First-principles data

| Crystal | Symmetry | Functional | Unit cell volume [Å³] | Number of formula units Z | Volume per atom [Å³] |
|---|---|---|---|---|---|
| As4 Ga5 In3 P4 | Cm | MACE-MPA-0+D3(BJ) (machine-learned potential) | 756.8 | 2 | 23.65 |